DFT results

| formula | symmetry | method | result |
|---|---|---|---|
| Li4RuO5 | C2/c | DFT (r2SCAN) | conventional cell volume (Z = 4) 403.2 Å³; volume per atom 10.08 Å³ |
| AlO(OH) | Pmn21 | revTPSS | conventional cell volume 57.52 Å³; number of formula units Z 2; volume per atom 7.190 Å³ |
| ScZr5Au6 | Cm | DFT (r2SCAN) | conventional cell volume (Z = 2) 474.2 Å³; volume per atom 19.76 Å³ |
| Hf12Al4C9 | P-3m1 | DFT (r2SCAN) | conventional cell volume 1063 Å³; number of formula units Z 3 |
| Ni3MoO6 | R3 | r2SCAN+U | conventional cell volume (hexagonal axes) 307.5 Å³; number of formula units Z 3 |
| Sb4S3Te3 | C2/m | PBE+D3(BJ) | conventional cell volume 552.1 Å³; number of formula units Z 2 |
| Co8Ge | Pmmn | DFT (r2SCAN) | conventional cell volume 200.9 Å³; number of atoms in the cell 18; volume per atom 11.16 Å³ |
| LaRhBC | P4/nmm | DFT (r2SCAN) | conventional cell volume (Z = 2) 118.4 Å³ |
| CsPd2Sb2 | I4/mmm | r2SCAN+rVV10 | conventional cell volume 292.8 Å³; number of atoms in the cell 10 |
| ScZnInO4 | R3m | DFT (PBEsol) | conventional cell volume (hexagonal axes, 21 atoms) 263.3 Å³; volume per atom 12.54 Å³ |
| BaSrTi2O6 | P4/mmm | DFT (PBE) | conventional cell volume (10 atoms) 126.8 Å³ |
| Zn2SSe | P3m1 | Stillinger-Weber (force field) | conventional cell volume 85.70 Å³; number of atoms in the cell 4; volume per atom 21.42 Å³ |
| SrLa2Se4 | Fd-3m | PET-MAD-S 1.6 (machine-learned potential) | conventional cell volume (56 atoms) 2012 Å³; volume per atom 35.93 Å³ |
| Sr2MnRhO6 | Cmc2_1 | DFT (r2SCAN) | conventional cell volume 490.0 Å³; number of atoms in the cell 40 |
| Cs2CdF4 | I4/mmm | DFT (r2SCAN) | conventional cell volume 295.7 Å³; number of atoms in the cell 14 |
| Ba2ZrSnO6 | P4/mmm | WC | conventional cell volume 145.1 Å³; number of atoms in the cell 10; volume per atom 14.51 Å³ |